- InAsS₃ [Cmc2₁, #36], Ge replacing As, in the growth that favours it most: r2SCAN+rVV10 with HSE06 band edges formation energy (E_F = E_g/2) 0.42 eV
- stannite Cu₂HgGeS₄ [I4̄2m, #121], Hg vacancy, in the growth that favours it most: r2SCAN with HSE06 band edges (remark: further charges may be stable) formation energy (E_F = E_g/2) 1.12 eV
- SrSiN2 [P21/c], P on Si's site, in the growth that favours it most: r2SCAN with HSE06 band edges (remark: further charges may be stable) formation energy (E_F = E_g/2) 0.33 eV
- BiSnBS₄ [P2₁, #4], H at an interstitial site, in the growth that favours it most: r2SCAN+rVV10 with HSE06 band edges formation energy (E_F = E_g/2) 1.16 eV
- cubic Y2O3 [Ia-3], interstitial Li, in the growth that favours it most: r2SCAN with HSE06 band edges formation energy (E_F = E_g/2) -0.91 eV
- K-phase YSiO₂N [C2/c, #15], N vacancy, site 8f at 0.1 0.34 0.12, in the growth that favours it most: r2SCAN with HSE06 band edges (remark: further charges may be stable; By its imaginary polar vibration the perfect crystal would distort at 0 K, and these numbers are for the undistorted form) formation energy (E_F = E_g/2) 0.76 eV
- 4H-SiC [P63mc], Cd on C's site, site 2b at 1/3 2/3 0.44, in the growth that favours it most: r2SCAN with HSE06 band edges (remark: further charges may be stable) formation energy (E_F = E_g/2) 9.11 eV
- AgBiS₂ [R3̄m, #166], Bi-on-S antisite, in the growth that favours it most: r2SCAN with HSE06 band edges (remark: further charges may be stable) formation energy (E_F = E_g/2) 1.98 eV
- collinsite (Ca₂Mg(PO₄)₂·2H₂O), Li replacing Ca, in the growth that favours it most: r2SCAN with HSE06 band edges (remark: further charges may be stable) formation energy (E_F = E_g/2) -0.50 eV
- Cd4ZnTe5 [R3m], interstitial H, in the growth that favours it most: r2SCAN+rVV10 with HSE06 band edges formation energy (E_F = E_g/2) 1.93 eV
- ZnAlAsSe [R3m, #160], Al vacancy, in the growth that favours it most: r2SCAN with HSE06 band edges formation energy (E_F = E_g/2) 2.85 eV
- SrLaAgSe₂S [Cmcm, #63], Sr vacancy, in the growth that favours it most: r2SCAN+rVV10 with HSE06 band edges formation energy (E_F = E_g/2) 1.06 eV
- ordered Mg₀.₅Cd₀.₅Te₀.₂₅Se₀.₇₅ [C2, #5], In replacing Cd, in the growth that favours it most: r2SCAN+rVV10 with HSE06 band edges (remark: further charges may be stable) formation energy (E_F = E_g/2) -0.13 eV
- TeOF₂ [P2₁, #4], F vacancy, site 2a at 0.14 0.82 0.75, in the growth that favours it most: r2SCAN+rVV10 with HSE06 band edges (remark: further charges may be stable) formation energy (E_F = E_g/2) 0.30 eV
- CdAlAsSe [R3m], F on Se's site, in the growth that favours it most: r2SCAN+rVV10 with HSE06 band edges formation energy (E_F = E_g/2) 1.39 eV
- Ca₂MgO₃ [P3̄m1, #164], Mg-on-Ca antisite, in the growth that favours it most: r2SCAN with HSE06 band edges formation energy (E_F = E_g/2) 0.28 eV
- Ba₂InSbSe₅ [Cmc2₁, #36], Ba vacancy, site 4a at 0 0.11 0, in the growth that favours it most: r2SCAN+rVV10 with HSE06 band edges (remark: By its imaginary polar vibration the perfect crystal would distort at 0 K, and these numbers are for the undistorted form) formation energy (E_F = E_g/2) 0.40 eV
- Ag₂CO₃ [P2₁/m, #11], Cu at an interstitial site, in equilibrium with the phases into which the crystal would decompose: r2SCAN with HSE06 band edges formation energy (E_F = E_g/2) 1.88 eV
- Mg2HgCdSe4 [I-42m], Se vacancy, in the growth that favours it most: r2SCAN+rVV10 with HSE06 band edges (remark: further charges may be stable) formation energy (E_F = E_g/2) 2.07 eV
- weberite-type Y₃TaO₇ [C222₁, #20], Y-on-Ta antisite, in the growth that favours it most: r2SCAN with HSE06 band edges formation energy (E_F = E_g/2) -0.20 eV
- RbBe₂P₃O₁₀ [C2/c, #15], Cl replacing O, site 8f at 0.17 0.07 0.86, in the growth that favours it most: r2SCAN with HSE06 band edges formation energy (E_F = E_g/2) 2.00 eV
- RbZn₄(BO₃)₃ [P2/c, #13], Ba replacing Rb, in the growth that favours it most: r2SCAN with HSE06 band edges formation energy (E_F = E_g/2) -0.59 eV
- ordered AgIn₀.₅Ga₀.₅O₂ [P3̄m1, #164], Ga vacancy, in equilibrium with the phases into which the crystal would decompose: r2SCAN with HSE06 band edges (remark: further charges may be stable) formation energy (E_F = E_g/2) 4.49 eV
- Sr₂BiScO₆ [P2₁/c, #14], Sr-on-Sc antisite, in the growth that favours it most: r2SCAN with HSE06 band edges (remark: further charges may be stable) formation energy (E_F = E_g/2) 1.60 eV
- ordered CdTe₀.₂₅Se₀.₇₅ [Pmm2, #25], Tb replacing Cd, site 1b at 0 0.5 0.04, in the growth that favours it most: r2SCAN+rVV10 with HSE06 band edges formation energy (E_F = E_g/2) 0.58 eV
- AgGaGeS₄ [I4̄, #82], Ga-on-Ag antisite, in the growth that favours it most: r2SCAN with HSE06 band edges (remark: further charges may be stable) formation energy (E_F = E_g/2) 1.62 eV
- ordered CuAlSe₀.₅S₁.₅ [C2, #5], Se vacancy, in the growth that favours it most: r2SCAN with HSE06 band edges formation energy (E_F = E_g/2) 2.47 eV
- BaRh₂Si₉ [C2/c, #15], Ga replacing Si, site 8f at 0.0 0.34 0.52, in the growth that favours it most: r2SCAN with HSE06 band edges formation energy (E_F = E_g/2) 0.62 eV
- petedunnite (CaZnSi₂O₆) [C2/c, #15], H at an interstitial site, in the growth that favours it most: r2SCAN with HSE06 band edges formation energy (E_F = E_g/2) 1.22 eV
- orthorhombic CaSnO₃, Er replacing Ca, in the growth that favours it most: r2SCAN with HSE06 band edges (remark: further charges may be stable) formation energy (E_F = E_g/2) -1.09 eV
- CuIn3P2Te2 [P-4m2], interstitial H, in the growth that favours it most: r2SCAN+rVV10 with HSE06 band edges formation energy (E_F = E_g/2) 1.71 eV
- ordered Sr₀.₅Ca₀.₅F₂ [R3̄m, #166], F self-interstitial, in the growth that favours it most: r2SCAN with HSE06 band edges formation energy (E_F = E_g/2) -0.93 eV